Computed values

When iron zinc germanide (Fe₁₄ZnGe) [Cmmm] is calculated with r2SCAN meta-GGA, the average Bader volume of Fe is 11.7 Å³, the average Bader volume of Zn is 12.0 Å³ and the average Bader volume of Ge is 14.9 Å³.

When Y4Ir3Pd [P4/mmm] is calculated with r2SCAN meta-GGA, the Im ε_inter at ħω = 3 eV is 8.1 and the Im ε_inter at ħω = 5 eV is 12.

We ran HSE06 hybrid DFT on TiSi3O8 [C2/m] and found that its calculated E_g is 3.59 eV.

When NiTe6O13 [R-3] is calculated with r²SCAN+U, the ab-plane effective electron mass is 4.4 m_0 and the electron effective mass along the c axis is 8.4 m_0.

We ran HSE06 hybrid DFT on Se on As's site in Ca4As3 [Pbam] (site 8i at 0.16 0.18 0.23) (remark: further charges may be stable) and found that its (+/0) donor level above the valence band is 1.03 eV and its donor ionization energy (+/0) is 0.09 eV.

We ran r2SCAN meta-GGA on NaIrIn₅ intermetallic [P4/mmm] and found that its mean Bader effective charge Q_B of Na is 0.81 e, its mean Bader effective charge Q_B of Ir is -1.35 e and its mean Bader effective charge Q_B of In is 0.11 e.

We ran r²SCAN+rVV10 on CaScBi₂ intermetallic [R3̄m] and found that its ρλ along the worst axis is 47.0 ×10⁻¹⁶ Ω m².

We ran linear response in PBEsol on B₆C₆LiMgNa₂ [P312] and found that its electron-phonon interaction constant λ is 0.75.